r2SCAN predicts that amorphous Te-Ge-Se-Ga (30 at.% Ge, 30 at.% Se and 9 at.% Ga, balance Te) (remark: a learned potential made the glass) has a static k value of 19.142.
r²SCAN+rVV10 predicts that Na2AgRhBr6 in R3 has a convex hull distance ΔE_hull of 53 meV per atom, an atomization energy per atom of 2.99 eV per atom and a D_calc of 4.72 g/cm^3.
PET-MAD-S 1.6+D3(BJ) (machine-learned potential) gives cesium gold iodide (Cs5AuI4) in #139 an average volume per atom of 54.7 Å3/atom.
HSE06 predicts that CsAg2TiCl8 in P-1 has a calculated energy band gap of 0.57 eV.